Simulation summary

Na$_{3}$POS$_{3}$ (sodium trithiophosphate) (Cmc2$_{1}$), holes
functional: HSE06 + SOC
remark: The holes are so heavy that they may hop rather than move in bands, which the calculation assumes
thermopower S with 1e+18 carriers/cm³ at 300 K: 709 uV/K
thermopower S with 1e+19 carriers/cm³ at 300 K: 511 uV/K
thermopower S with 1e+20 carriers/cm³ at 300 K: 316 uV/K
thermopower S with 1e+21 carriers/cm³ at 300 K: 138 uV/K

Ba$_{2}$O$_{3}$Sr (P-3m1), electrons
functional: HSE06 + SOC
thermopower S with 1e+18 carriers/cm³ at 300 K: -517 uV/K
thermopower S with 1e+19 carriers/cm³ at 300 K: -321 uV/K
thermopower S with 1e+20 carriers/cm³ at 300 K: -141 uV/K
thermopower S with 1e+21 carriers/cm³ at 300 K: -36 uV/K

novgorodovaite (Ca$_{2}$(C$_{2}$O$_{4}$)Cl$_{2}$·2H$_{2}$O), holes
functional: r2SCAN + SOC
remark: The holes are so heavy that they may hop rather than move in bands, which the calculation assumes
thermopower S with 1e+18 carriers/cm³ at 300 K: 777 uV/K
thermopower S with 1e+19 carriers/cm³ at 300 K: 579 uV/K
thermopower S with 1e+20 carriers/cm³ at 300 K: 381 uV/K
thermopower S with 1e+21 carriers/cm³ at 300 K: 184 uV/K

AgCuGa$_{2}$Se$_{2}$Te$_{2}$ (C2), electrons
functional: HSE06 + SOC
thermopower S with 1e+18 carriers/cm³ at 300 K: -219 uV/K
thermopower S with 1e+19 carriers/cm³ at 300 K: -75 uV/K
thermopower S with 1e+20 carriers/cm³ at 300 K: -36 uV/K

Mg$_{15}$O$_{16}$Zn (P4/mmm), holes
functional: r2SCAN + SOC
thermopower S with 1e+18 carriers/cm³ at 300 K: 639 uV/K
thermopower S with 1e+19 carriers/cm³ at 300 K: 441 uV/K
thermopower S with 1e+20 carriers/cm³ at 300 K: 244 uV/K
thermopower S with 1e+21 carriers/cm³ at 300 K: 84 uV/K

PSbSr$_{2}$Zn (P2$_{1}$/m), holes
functional: HSE06 + SOC
thermopower S with 1e+18 carriers/cm³ at 300 K: 350 uV/K
thermopower S with 1e+19 carriers/cm³ at 300 K: 168 uV/K
thermopower S with 1e+20 carriers/cm³ at 300 K: 52 uV/K

Zn2InAsO6 (C2/c), electrons
functional: r2SCAN + SOC
thermopower S with 1e+18 carriers/cm³ at 300 K: -310 uV/K
thermopower S with 1e+19 carriers/cm³ at 300 K: -134 uV/K
thermopower S with 1e+20 carriers/cm³ at 300 K: -36 uV/K

TmCuGe (P63/mmc), holes
functional: HSE06
thermopower S with 1e+18 carriers/cm³ at 300 K: -11 uV/K
thermopower S with 1e+19 carriers/cm³ at 300 K: -11 uV/K
thermopower S with 1e+20 carriers/cm³ at 300 K: -11 uV/K
thermopower S with 1e+21 carriers/cm³ at 300 K: -8 uV/K

BaBi$_{6}$O$_{20}$P$_{4}$ (P-1), holes
functional: r2SCAN + SOC
thermopower S with 1e+18 carriers/cm³ at 300 K: 702 uV/K
thermopower S with 1e+19 carriers/cm³ at 300 K: 504 uV/K
thermopower S with 1e+20 carriers/cm³ at 300 K: 307 uV/K
thermopower S with 1e+21 carriers/cm³ at 300 K: 123 uV/K

BaGa$_{2}$O$_{7}$Sb$_{2}$ (R32), electrons
functional: HSE06 + SOC
thermopower S with 1e+18 carriers/cm³ at 300 K: -608 uV/K
thermopower S with 1e+19 carriers/cm³ at 300 K: -410 uV/K
thermopower S with 1e+20 carriers/cm³ at 300 K: -212 uV/K
thermopower S with 1e+21 carriers/cm³ at 300 K: -45 uV/K

WO2F2 (Cmcm), electrons
functional: HSE06 + SOC
thermopower S with 1e+18 carriers/cm³ at 300 K: -581 uV/K
thermopower S with 1e+19 carriers/cm³ at 300 K: -383 uV/K
thermopower S with 1e+20 carriers/cm³ at 300 K: -186 uV/K
thermopower S with 1e+21 carriers/cm³ at 300 K: -35 uV/K

B2 RhGa (Pm-3m), electrons
functional: r2SCAN + SOC
remark: The undoped crystal's own electrons and holes change the coefficient by 10 μV/K or more up to 10²¹ per cm³ at 300 K, up to 10²¹ at 600 K and up to 10²¹ at 900 K, and the second set's often at heavier doping and lower temperature too. Those values hang on the overlap, and on giving electrons and holes the same relaxation time. HSE06 gives these bands no gap
thermopower S with 1e+18 carriers/cm³ at 300 K: -4 uV/K
thermopower S with 1e+19 carriers/cm³ at 300 K: -4 uV/K
thermopower S with 1e+20 carriers/cm³ at 300 K: -4 uV/K
thermopower S with 1e+21 carriers/cm³ at 300 K: -5 uV/K

B$_{3}$H$_{12}$Li$_{2}$Rb (P6$_{2}$22), holes
functional: HSE06 + SOC
thermopower S with 1e+18 carriers/cm³ at 300 K: 579 uV/K
thermopower S with 1e+19 carriers/cm³ at 300 K: 382 uV/K
thermopower S with 1e+20 carriers/cm³ at 300 K: 191 uV/K
thermopower S with 1e+21 carriers/cm³ at 300 K: 60 uV/K

GaAlS3 (Cc), holes
functional: HSE06 + SOC
thermopower S with 1e+18 carriers/cm³ at 300 K: 633 uV/K
thermopower S with 1e+19 carriers/cm³ at 300 K: 435 uV/K
thermopower S with 1e+20 carriers/cm³ at 300 K: 241 uV/K
thermopower S with 1e+21 carriers/cm³ at 300 K: 83 uV/K

CaMg3Si4O12 (C2), electrons
functional: r2SCAN + SOC
thermopower S with 1e+18 carriers/cm³ at 300 K: -396 uV/K
thermopower S with 1e+19 carriers/cm³ at 300 K: -206 uV/K
thermopower S with 1e+20 carriers/cm³ at 300 K: -65 uV/K

AlGeO$_{3}$ (P-31m), electrons
functional: HSE06 + SOC
thermopower S with 1e+18 carriers/cm³ at 300 K: -384 uV/K
thermopower S with 1e+19 carriers/cm³ at 300 K: -195 uV/K
thermopower S with 1e+20 carriers/cm³ at 300 K: -60 uV/K

Cs$_{2}$Te (cesium telluride) (Pnma), holes
functional: r2SCAN + SOC
thermopower S with 1e+18 carriers/cm³ at 300 K: 595 uV/K
thermopower S with 1e+19 carriers/cm³ at 300 K: 399 uV/K
thermopower S with 1e+20 carriers/cm³ at 300 K: 218 uV/K
thermopower S with 1e+21 carriers/cm³ at 300 K: 78 uV/K

Ba2GeSe2S2 (P21/m), holes
functional: r2SCAN + SOC
thermopower S with 1e+18 carriers/cm³ at 300 K: 508 uV/K
thermopower S with 1e+19 carriers/cm³ at 300 K: 313 uV/K
thermopower S with 1e+20 carriers/cm³ at 300 K: 142 uV/K
thermopower S with 1e+21 carriers/cm³ at 300 K: 31 uV/K

ClFYb (P4/nmm), electrons
functional: r2SCAN + SOC
remark: The undoped crystal's own electrons and holes change the coefficient by 10 μV/K or more up to 10¹⁹ per cm³ at 600 K and up to 10²⁰ at 900 K, and the second set's often at heavier doping and lower temperature too. Those values hang on the gap, and on giving electrons and holes the same relaxation time. r2SCAN usually makes a gap too narrow. HSE06 gives these bands a gap of 2.61 eV
thermopower S with 1e+18 carriers/cm³ at 300 K: -459 uV/K
thermopower S with 1e+19 carriers/cm³ at 300 K: -264 uV/K
thermopower S with 1e+20 carriers/cm³ at 300 K: -98 uV/K
thermopower S with 1e+21 carriers/cm³ at 300 K: -28 uV/K

BaSrAuP (F-43m), holes
functional: HSE06 + SOC
thermopower S with 1e+18 carriers/cm³ at 300 K: 527 uV/K
thermopower S with 1e+19 carriers/cm³ at 300 K: 331 uV/K
thermopower S with 1e+20 carriers/cm³ at 300 K: 152 uV/K
thermopower S with 1e+21 carriers/cm³ at 300 K: 69 uV/K

LaYO$_{3}$ (lanthanum yttrium oxide) (Ibca), electrons
functional: HSE06 + SOC
thermopower S with 1e+18 carriers/cm³ at 300 K: -416 uV/K
thermopower S with 1e+19 carriers/cm³ at 300 K: -225 uV/K
thermopower S with 1e+20 carriers/cm³ at 300 K: -79 uV/K
thermopower S with 1e+21 carriers/cm³ at 300 K: -11 uV/K

NZP-type CdO$_{24}$P$_{6}$Zr$_{4}$, electrons
functional: r2SCAN + SOC
remark: The electrons are so heavy that they may hop rather than move in bands, which the calculation assumes
thermopower S with 1e+18 carriers/cm³ at 300 K: -724 uV/K
thermopower S with 1e+19 carriers/cm³ at 300 K: -526 uV/K
thermopower S with 1e+20 carriers/cm³ at 300 K: -326 uV/K

wurtsalt ZnZrN2 (P3m1), electrons
functional: HSE06 + SOC
thermopower S with 1e+18 carriers/cm³ at 300 K: -750 uV/K
thermopower S with 1e+19 carriers/cm³ at 300 K: -551 uV/K
thermopower S with 1e+20 carriers/cm³ at 300 K: -353 uV/K
thermopower S with 1e+21 carriers/cm³ at 300 K: -156 uV/K

MgS$_{4}$ScY (Imma), electrons
functional: HSE06 + SOC
thermopower S with 1e+18 carriers/cm³ at 300 K: -402 uV/K
thermopower S with 1e+19 carriers/cm³ at 300 K: -212 uV/K
thermopower S with 1e+20 carriers/cm³ at 300 K: -71 uV/K
thermopower S with 1e+21 carriers/cm³ at 300 K: -42 uV/K

Ag$_{3}$P$_{2}$S$_{8}$Y (C2/c), holes
functional: HSE06 + SOC
thermopower S with 1e+18 carriers/cm³ at 300 K: 678 uV/K
thermopower S with 1e+19 carriers/cm³ at 300 K: 480 uV/K
thermopower S with 1e+20 carriers/cm³ at 300 K: 282 uV/K
thermopower S with 1e+21 carriers/cm³ at 300 K: 85 uV/K

InAsO3 (R3m), electrons
functional: HSE06 + SOC
thermopower S with 1e+18 carriers/cm³ at 300 K: -395 uV/K
thermopower S with 1e+19 carriers/cm³ at 300 K: -205 uV/K
thermopower S with 1e+20 carriers/cm³ at 300 K: -64 uV/K

Al$_{2}$GaInO$_{6}$ (C2/c), holes
functional: HSE06 + SOC
thermopower S with 1e+18 carriers/cm³ at 300 K: 629 uV/K
thermopower S with 1e+19 carriers/cm³ at 300 K: 432 uV/K
thermopower S with 1e+20 carriers/cm³ at 300 K: 243 uV/K
thermopower S with 1e+21 carriers/cm³ at 300 K: 88 uV/K

cubic cesium silver bismuth chloride, electrons
functional: HSE06 + SOC
thermopower S with 1e+18 carriers/cm³ at 300 K: -533 uV/K
thermopower S with 1e+19 carriers/cm³ at 300 K: -342 uV/K
thermopower S with 1e+20 carriers/cm³ at 300 K: -180 uV/K
thermopower S with 1e+21 carriers/cm³ at 300 K: -51 uV/K

Sr2CuInO3S (P4/nmm), electrons
functional: r2SCAN + SOC
thermopower S with 1e+18 carriers/cm³ at 300 K: -326 uV/K
thermopower S with 1e+19 carriers/cm³ at 300 K: -146 uV/K
thermopower S with 1e+20 carriers/cm³ at 300 K: -39 uV/K

CsAs3O8 (C2/c), electrons
functional: r2SCAN + SOC
thermopower S with 1e+18 carriers/cm³ at 300 K: -406 uV/K
thermopower S with 1e+19 carriers/cm³ at 300 K: -215 uV/K
thermopower S with 1e+20 carriers/cm³ at 300 K: -70 uV/K

BO$_{4}$SrY (Pnma), holes
functional: r2SCAN + SOC
thermopower S with 1e+18 carriers/cm³ at 300 K: 720 uV/K
thermopower S with 1e+19 carriers/cm³ at 300 K: 522 uV/K
thermopower S with 1e+20 carriers/cm³ at 300 K: 325 uV/K
thermopower S with 1e+21 carriers/cm³ at 300 K: 134 uV/K

Ba$_{3}$Si$_{4}$ (P4$_{2}$/mnm), electrons
functional: r2SCAN + SOC
remark: The undoped crystal's own electrons and holes change the coefficient by 10 μV/K or more up to 10¹⁹ per cm³ at 300 K, up to 10²⁰ at 600 K and up to 10²⁰ at 900 K, and the second set's often at heavier doping and lower temperature too. Those values hang on the gap, and on giving electrons and holes the same relaxation time. r2SCAN usually makes a gap too narrow. HSE06 gives these bands a gap of 0.33 eV
thermopower S with 1e+18 carriers/cm³ at 300 K: -90 uV/K
thermopower S with 1e+19 carriers/cm³ at 300 K: -174 uV/K
thermopower S with 1e+20 carriers/cm³ at 300 K: -88 uV/K
thermopower S with 1e+21 carriers/cm³ at 300 K: -57 uV/K